Q: What does PET-OMAD-S (machine-learned potential) give for Hf2CN (space group P4/mmm)?
A: The unit cell volume is 47.16 Å³ and the number of atoms in the cell is 4.

Task: estimate the PBE result for Ti4RuSi3 (space group I4/mcm).
Answer: cell volume V (Z = 4) 474.9 Å³

Task: estimate the PBE result for EuCdGeSe4 (space group Ama2).
Answer: cell volume 782.9 Å³, number of atoms in the cell 28 and volume per atom 27.96 Å³

Q: What does optB88-vdW give for SnGeSeTe (space group P4mm)?
A: The volume of the unit cell (4 atoms) is 115.3 Å³.

Q: What does BLYP give for wakefieldite (cerium(III) vanadate)?
A: The unit-cell volume (24 atoms) is 367.2 Å³ and the volume per atom is 15.30 Å³.

Q: What does MACE-MPA-0 (machine-learned potential) give for HfTa2WC4 (space group P2/m)?
A: The unit-cell volume (16 atoms) is 179.9 Å³ and the volume per atom is 11.24 Å³.

Task: estimate the Tersoff (force field) result for SiGe (space group Cm).
Answer: unit-cell volume 425.5 Å³ and number of atoms in the cell 20

Q: What does r2SCAN give for Pb3Sn2SeTe4 (space group R-3m)?
A: The unit cell volume (hexagonal axes, Z = 3) is 982.2 Å³.

Task: estimate the MACE-MPA-0 (machine-learned potential) result for IrNi3Ge2Si2 (space group Pm).
Answer: unit cell volume (8 atoms) 108.1 Å³

Q: What does HSE06 give for Li2MgO2 (space group P-3m1)?
A: The unit-cell volume is 42.00 Å³, the number of atoms in the cell is 5 and the volume per atom is 8.400 Å³.

Q: What does r2SCAN+rVV10 give for CoCuCrS4 (space group P222) (remark: doubtful)?
A: The unit-cell volume is 138.9 Å³ and the number of formula units Z is 1.

Task: estimate the r2SCAN result for Rb2AuI (space group R-3m).
Answer: unit cell volume (hexagonal axes, Z = 3) 557.5 Å³

Q: What does rVV10 give for CdI2-type cobaltous iodide?
A: The conventional cell volume is 86.04 Å³, the number of formula units Z is 1 and the volume per atom is 28.68 Å³.

Q: What does PBEsol give for YNiAl4Ge2 (space group R-3m)?
A: The cell volume V (hexagonal axes) is 436.7 Å³, the number of formula units Z is 3 and the volume per atom is 18.19 Å³.

Q: What does GFN1-xTB (tight binding) give for SnGe3 (space group I-42d)?
A: The volume of the conventional unit cell is 415.2 Å³ and the number of formula units Z is 4.

Q: What does r2SCAN give for Au2GaAsSe4 (space group I-4)?
A: The unit cell volume is 415.6 Å³ and the number of formula units Z is 2.

Q: What does HSE06 give for Ir2HgZnIn4 (space group P42/m)?
A: The cell volume V is 347.7 Å³ and the number of atoms in the cell is 16.

Task: estimate the PET-OMat-S (machine-learned potential) result for calcium tellurate (space group P2/c).
Answer: unit cell volume 164.0 Å³, number of atoms in the cell 12 and volume per atom 13.67 Å³

Task: estimate the r2SCAN result for Y2CoPd3 (space group R-3m).
Answer: unit cell volume (hexagonal axes) 324.8 Å³, number of atoms in the cell 18 and volume per atom 18.04 Å³

Q: What does r2SCAN+rVV10 give for Al2Pt (space group I4/mcm)?
A: The volume of the unit cell (Z = 4) is 191.5 Å³ and the volume per atom is 15.96 Å³.

Q: What does r2SCAN give for Rb8Au2HgO (space group P-1)?
A: The unit cell volume (12 atoms) is 562.1 Å³.

Task: estimate the HSEsol+SOC result for TaCr3Al2C2 (space group P3m1).
Answer: volume of the conventional unit cell (Z = 1) 91.16 Å³

Q: What does rev-vdW-DF2 give for TlBr (space group R3m)?
A: The cell volume (hexagonal axes) is 732.1 Å³, the number of formula units Z is 9 and the volume per atom is 40.67 Å³.

Task: estimate the MACE-MPA-0 (machine-learned potential) result for HgCd2ZnO4 (space group P3m1).
Answer: conventional cell volume 129.3 Å³ and number of formula units Z 1